At the PBEsol level, Ba₂NiN₂ in #69 (remark: doubtful: it relaxed to a cell whose proportions differ from the given one's by over 8%) shows a unit cell volume (20 atoms) of 413.3 Å³ and a volume per atom of 20.67 Å³.

At the PBEsol level, CoNiSi in Pnma shows a unit cell volume (12 atoms) of 125.3 Å³ and a volume per atom of 10.44 Å³.

At the PBE level, PtNi₅ in #65 shows a unit cell volume (12 atoms) of 141.1 Å³.

According to r2SCAN, Ba₂PbPdO₄ in #139 has a volume of the conventional unit cell (Z = 2) of 280.4 Å³.

According to MACE-MPA-0 (machine-learned potential), D022 niobium trialuminide has a cell volume V of 123.8 Å³ and a number of atoms in the cell of 8.

At the PBE level, MoPC in #25 shows a unit cell volume (6 atoms) of 75.39 Å³.

At the PBEsol+U level, TbOF in #67 shows a unit-cell volume of 141.6 Å³, a number of atoms in the cell of 12 and a volume per atom of 11.80 Å³.

According to r2SCAN, Mg₂Ge₃O₈ in #212 has a unit cell volume of 562.6 Å³ and a number of atoms in the cell of 52.